Calculated properties

* rhombohedral Bi: r2SCAN meta-GGA cell volume (hexagonal axes) 220.2 Å³, number of atoms in the cell 6
* SiHS [Fdd2]: r2SCAN meta-GGA unit cell volume (Z = 16) 925.9 Å³
* BiTeF [P3m1]: HSE06+D3 unit cell volume (Z = 1) 77.76 Å³, volume per atom 25.92 Å³
* hexagonal ReB2: PET-OMat-S (machine-learned potential) unit cell volume 55.00 Å³, number of formula units Z 2, volume per atom 9.167 Å³
* Ba6Cu2N [P21/c]: r2SCAN meta-GGA volume of the unit cell 709.0 Å³, number of atoms in the cell 18
* MgTiNi2 [P4/mmm]: r2SCAN meta-GGA unit cell volume (Z = 1) 55.32 Å³, volume per atom 13.83 Å³
* CsRb3Au7Sn2 [R3m]: PET-OMat-S (machine-learned potential) volume of the conventional unit cell (hexagonal axes, Z = 3) 1253 Å³
* Cd2ZnSe3 [Cc]: r2SCAN meta-GGA conventional cell volume 639.1 Å³, number of formula units Z 4
* CoNiAl2 [P21]: MEAM (force field) unit-cell volume 99.71 Å³, number of atoms in the cell 8, volume per atom 12.46 Å³
* Na3NdCl6 [R3]: r2SCAN+rVV10 unit cell volume (hexagonal axes) 788.7 Å³, number of formula units Z 3
* YRuAl [P-6m2]: vdW-DF2 cell volume (3 atoms) 63.86 Å³
* SrCa3SiGe [Pm]: DFT (PBEsol) conventional cell volume (12 atoms) 339.8 Å³
* Ba3BiO5 [Pmn21]: r2SCAN+rVV10 unit-cell volume 672.1 Å³, number of atoms in the cell 36
* Sn3Pb5O8 [Cm]: MACE-MPA-0 (machine-learned potential) volume of the conventional unit cell (Z = 2) 671.9 Å³
* Mg2Y2Cu2AsP3 [Cm]: DFT (PBEsol) unit-cell volume 375.2 Å³, number of formula units Z 2
* TlCu16B15S32 [P-4]: r2SCANh unit cell volume 928.6 Å³, number of formula units Z 1, volume per atom 14.51 Å³
* CoPd3Zr2Si4 [C222]: DFT (PBEsol) volume of the conventional unit cell (Z = 2) 299.0 Å³, volume per atom 14.95 Å³
* Al3PAs2 [Cmc21]: rSCAN cell volume V (Z = 4) 529.2 Å³
* ThAu2InAl [Pnma]: r2SCAN meta-GGA cell volume V 439.6 Å³, number of atoms in the cell 20, volume per atom 21.98 Å³
* CrMoAs2 [Pmc21]: SevenNet-0 (machine-learned potential) unit-cell volume (Z = 2) 127.3 Å³
* Fe2OCl4 [Cmc21]: r2SCAN+U+rVV10 unit-cell volume 607.3 Å³, number of formula units Z 4
* TaNb2Ga2 [P4/mbm]: r2SCAN meta-GGA unit cell volume (Z = 2) 166.2 Å³
* LaGeBO5 [P31]: r2SCAN meta-GGA unit cell volume (Z = 3) 292.8 Å³, volume per atom 12.20 Å³
* In4BAs3Sb2 [R3m]: r2SCAN meta-GGA unit cell volume (hexagonal axes) 847.6 Å³, number of atoms in the cell 30, volume per atom 28.25 Å³